DFT results

[DFT-r2SCAN] CaFe₂Ga₃ (Cmcm): total magnetic moment = 0.00 μB/formula unit
[PBE0] Sr₂GaTaO₆ (I4/m): total magnetic moment = 0.00 μB/formula unit